crystal; space group; functional; result
Cd₄SnTe₅; R3̄m; SevenNet-l3i5 (machine-learned potential); "unit cell volume (hexagonal axes) 888.5 Å³; number of formula units Z 3; volume per atom 29.62 Å³"
Ti₃Mg; Pm3̄m; MACE-MPA-0 (machine-learned potential); "unit cell volume 71.53 Å³; number of formula units Z 1"
GaB₂P₃; P3m1; vdW-DF3-opt2; unit cell volume (6 atoms) 86.33 Å³
spinel ZnSc₂S₄; -; AM05; "volume of the conventional unit cell 1131 Å³; number of atoms in the cell 56"